| Formula | System | Theory | Film n at 193 nm | Film extinction coefficient at 193 nm |
|---|---|---|---|---|
| alpha-Fe2O3 | gap: G0W0, wavelength: 193, period: 100, width: 30, height: 150 | r2SCAN with the gap of VASP's G₀W₀@r2SCAN, with independent particles | 1.62 | 1.66 |